Simulation summary

Formula & Method & Remark & High-frequency relative permittivity (ε$_∞$) & Static dielectric constant (electronic + ionic) \\
\hline
Si$_{0.56}$Al$_{0.44}$O$_{1.78}$ glass & r2SCAN+rVV10 & a learned potential made the glass & 2.40 & 5.37 \\
Zn$_{0.56}$Ga$_{0.26}$Sn$_{0.18}$O$_{1.31}$ glass & r2SCAN+rVV10 & a learned potential made the glass & 4.08 & 14.3 \\
silicon-nitrogen-hydrogen glass (67 at.% Si, 17 at.% N and 16 at.% H, density 2.361 g/cm³) & r2SCAN+rVV10 & a learned potential made the glass & 12.9 & 15.6 \\
Si$_{0.58}$C$_{0.19}$H$_{0.16}$O$_{0.07}$ glass (density 2.292 g/cm³) & r2SCAN+rVV10 & a learned potential made the glass & 9.68 & 12.5 \\
Hf$_{0.52}$Al$_{0.31}$Si$_{0.17}$O$_{1.85}$ glass & r2SCAN+rVV10 & a learned potential made the glass & 3.61 & 12.9 \\
Si$_{0.5}$Al$_{0.29}$Zr$_{0.21}$O$_{1.86}$ glass & r2SCAN+rVV10 & a learned potential made the glass & 2.82 & 7.29 \\
Ta$_{0.71}$Hf$_{0.17}$Zr$_{0.12}$O$_{2.35}$ glass & r2SCAN+rVV10 & a learned potential made the glass & 4.36 & 20.3 \\
amorphous Ta55Ba19Ge15Si11 oxide & r2SCAN+rVV10 & a learned potential made the glass & 3.51 & 14.6 \\
Zr$_{0.58}$La$_{0.42}$O$_{1.79}$ glass & r2SCAN+rVV10 & a learned potential made the glass & 4.46 & 25.0 \\
aluminum lanthanum oxynitride glass (Al$_{0.89}$La$_{0.11}$O$_{0.704}$N$_{0.531}$) & r2SCAN+rVV10 & a learned potential made the glass & 3.69 & 11.2 \\
silicon-carbon-nitrogen-hydrogen glass (17 at.% Si, 15 at.% C, 18 at.% N and 50 at.% H, density 1.943 g/cm³) & r2SCAN+rVV10 & a learned potential made the glass & 3.44 & 5.46 \\
Sn$_{0.45}$Zn$_{0.23}$Ge$_{0.21}$Si$_{0.11}$O$_{1.77}$ glass & r2SCAN+rVV10 & a learned potential made the glass & 3.62 & 11.8 \\